DFT results

| Crystal | Symmetry | Functional | γ [mJ/(mol K²)] |
|---|---|---|---|
| Co₂In₂Sr | I4/mmm | PBEsol+DMFT | 2.805 |